First-principles data

Crystal, Space group, Case, Method, Remark, Surface formation energy [J/m2]
Cu5Mg, C2/m, "(100) facet, 15.5 Å thick", r²SCAN+D3(BJ)-ATM, doubtful: it includes the strain energy of another functional's geometry, 2.01
BaISbSr, R3m, "(11-20) facet, 7.3 Å thick", r2SCAN, -, 0.57
As3Si3Ti10, P-62m, (11-22) facet, r2SCAN, -, 1.85
AsIZn2, Pna2_1, (010) facet, r2SCAN, -, 0.34
CsIrS2, P63/mmc, "(11-20) surface, 7.5 Å film", PET-MAD-S 1.6 (machine-learned potential), -, 0.69
Co2GePSr, I4mm, "(100) facet, 5.7 Å thick", HSE06, doubtful: it includes the strain energy of another functional's geometry, 1.46
AuPd2Y2, P4/mbm, "(100) facet, 7.4 Å thick", HSE06, doubtful: it includes the strain energy of another functional's geometry, 1.27
GaSn2Ta5, I4/mcm, (112) facet, r2SCAN, -, 1.98
ordered Ge0.5Si0.5B19As19, P3, (10-10) facet, r2SCAN, may be polar, 1.82
Bi3Te6Y, R-3m, (0001) facet, r²SCAN+rVV10, -, 0.14
AlNiO2, R-3m, "(11-20) facet, spin polarization neglected", LDA, -, 1.87
B4Sc, P4/mbm, (211) facet, r2SCAN, -, 1.91
AgAlSr2, P2_1/m, "(100) facet, 11.9 Å thick", PBEsol, -, 0.55
CuScSi, P-62m, (11-20) facet, r2SCAN, -, 1.86
ZrPdGa2, Cmcm, (010) surface, r2SCAN, -, 1.19
Cu6S4Tl, I4/mmm, "(105) facet, top layer Cu, then Cu, Cu and S", r2SCAN, -, 0.25
Ag2GeS3, Cmc2_1, "(010) facet, top layer Ag2S, then Ge", r2SCAN, -, 0.28
ordered Mg0.5Cd0.25Zn0.25Se, I-42m, (102) facet, r2SCAN, -, 0.47
K3Cu3P2, R-3m, (0001) surface, r²SCAN+rVV10, may be polar, 0.56
Al2GeMgN4, Pmn2_1, (100) facet, r²SCAN+rVV10, -, 2.39
O6Ti2W, P-31m, (021) facet, r²SCAN+U+rVV10, -, 1.35
Ir2Si, Pnma, "(010) facet, 8.0 Å thick", r²SCAN+SOC, doubtful: it includes the strain energy of another functional's geometry, 2.38
Li2O10Sr4, P2_1/c, (20-1) facet, r2SCAN, -, 0.49
BC2W3, P-6m2, (21-30) facet, r2SCAN, -, 2.96
Fe6CoGe, R-3m, (01-15) surface, r2SCAN, -, 2.27
Cs2IF, R-3m, (10-14) surface, r2SCAN, -, 0.07
Nb10Ge7, P-31m, (10-12) surface, r2SCAN, -, 1.99
AlGa2Pd2, P-3m1, "(10-10) facet, 11.0 Å thick", HSE06, doubtful: it includes the strain energy of another functional's geometry, 1.56
Ti2NbMo2, I4/mmm, (001) surface, r2SCAN, -, 1.56
La3Lu5Pd4, P4/mmm, (110) facet, r2SCAN, -, 1.00
RuY2, Pnma, (001) facet, r2SCAN, -, 0.99
Mo2C, P-31m, (10-11) surface, r2SCAN, -, 2.78